Rb2ZnSe2 (space group Ibam) | r2SCAN+rVV10 | convex hull distance ΔE_hull: 0.0 meV per atom | atomisation energy per atom: 2.97 eV/atom | volumetric mass density: 4.16 g/cc
orthorhombic BPS₄ (space group I222), Si at the B position (Si_B), in the growth limit that most favours this defect | r2SCAN+rVV10 with HSE06 band edges | defect formation energy at mid-gap: 1.13 eV
tetragonal PdCoMn₄Ti₆ (space group I4/mmm) | DFT-PBEsol | density of electronic states g(E) within roughly 0.4 eV on either side of the Fermi level: 0.786 states/eV per atom | isotropic shear modulus μ (Hill approximation): 62.94 GPa | VRH-averaged elastic modulus E: 170.5 GPa | elastic constant C11: 292.0 GPa | elastic constant C12: 173.6 GPa | elastic constant C13: 121.3 GPa
orthorhombic NiSc₃C₄ (space group Immm) | DFT-r2SCAN | cell volume per atom: 11 A^3/atom
rhombohedral UIn₂RbBr₆ (space group R3) | r2SCAN+U | magnetisation μ0M: 0.085 T
Sr3Ca4 (space group Immm) | DFT-r2SCAN | worst-axis ρ0λ: 25.0 ×10⁻¹⁶ Ω m² | transport spin polarisation: 5 %
tetragonal InAu₂LaGe (space group P4/nmm) | DFT-r2SCAN | Au–Ge nearest-neighbor distance: 2.49 Å | Au–In nearest-neighbor distance: 2.79 Å | La–Ge nearest-neighbor distance: 3.35 Å
orthorhombic BiAg₅ (space group Cmmm) | DFT-r2SCAN | density of states at the Fermi energy: 0.26 per eV per atom
ZrAuZn (space group P-62m) | DFT-r2SCAN | perceptual lightness L*: 81 | color coordinate a*: -1 | b* value: 7 | C* value in CIELAB color space: 7
rhombohedral V₃N₂ (space group R3̄c) | DFT-r2SCAN | rms vibrational amplitude of vanadium along a single axis at T = 0 K: 0.037 Å | rms vibrational amplitude of nitrogen along a single axis at T = 0 K: 0.049 Å
ZrO₂ covered by Ir₃W | r2SCAN with HSE06 band edges (remark: a learned potential made the glass; doubtful) | hole Schottky barrier: 3.29 eV
orthorhombic ordered RuI₂.₅Cl₀.₅ (space group Amm2) | r2SCAN+rVV10 | density of states at the Fermi energy: 0.13 per eV per atom
tetragonal Ta₂CaK₂O₇ (space group I4/mmm) | DFT-r2SCAN | effective mass of electrons: 0.46 m_e
trigonal BiSn₂Au₆Ni₃ (space group P3m1) | DFT-r2SCAN | density of electronic states g(E) within roughly 0.4 eV on either side of the Fermi level: 0.489 states/eV per atom
K4NaHg3F12 (space group Im-3m) | DFT-HSE06 | calculated band gap in one spin channel: 3.79 eV
monoclinic AlZnSr₂ (space group P2₁/m) | DFT-r2SCAN | average atomic basin volume of strontium from Bader analysis: 24.6 Å^3 | average atomic basin volume of zinc from Bader analysis: 40.8 Å^3 | average atomic basin volume of aluminum from Bader analysis: 39.5 Å^3
LaIrGe2 (space group Cmcm), (110) surface, ending in La over Ge | DFT-r2SCAN | surface energy σ: 1.2 J m⁻²
amorphous boron titanium aluminum oxide (B₀.₅₁Ti₀.₂₅Al₀.₂₄O₁.₆₂₅) | r2SCAN+rVV10 (remark: a learned potential made the glass) | gravimetric density: 2.735 g/cc | modulus of elasticity: 78.881 GPa | mean number of nearest neighbours around a cation: 3.955 | average distance between bonded atoms: 1.668 Å | formation energy: -2.873 eV/atom
rhombohedral UHSe₂ (space group R3m) | r2SCAN+rVV10 shifted to the HSE06 gap | calculated energy difference ΔE (absorption onset minus band gap): 0.07 eV | direct-transition absorption onset at α = 10 × 10⁴ cm⁻¹: 1.89 eV | optical absorption coefficient for vertical transitions at a wavelength of 589 nm: 25 per μm | photovoltaic efficiency limit of a 0.5 μm film from direct optical transitions: 24.0 %
Bi2SiO5 (space group Cmc21), O vacancy, site 8b at 0.25 0.49 0.22 | r2SCAN with HSE06 band edges (remark: further charges may be stable) | FWHM at 300 K of the luminescence from hole capture by a centre of charge 0: 0.58 eV
TiSi₂(001) [Cmcm]/MoSe₂(0001) [P6₃/mmc] stack | r2SCAN+rVV10 with HSE06 band edges (remark: this method failed a lab check: a barrier's change between two metals on one substrate) | electron Schottky barrier: 0.44 eV | hole Schottky barrier: 0.96 eV
Sr4SbBr5 (space group C2/m), (100) surface, 9.2 Å film | optB86b-vdW | surface ionisation energy: 3.8 eV
amorphous tin indium zinc zirconium oxide (Sn₀.₃₆In₀.₂₈Zn₀.₁₈Zr₀.₁₈O₁.₆₈) | r2SCAN+rVV10 (remark: a learned potential made the glass) | specific mass: 6.32 g/cc
Fr2NaInBr6 (space group Fm-3m) | r2SCAN+rVV10 shifted to the HSE06 gap | n∞: 1.84 | ε∞: 3.37 | refractive index at 589 nm: 1.88 | Abbe no.: 24 | direct-transition absorption onset at α = 1 × 10⁴ cm⁻¹: 3.41 eV | calculated energy difference ΔE (absorption onset minus band gap): 0.33 eV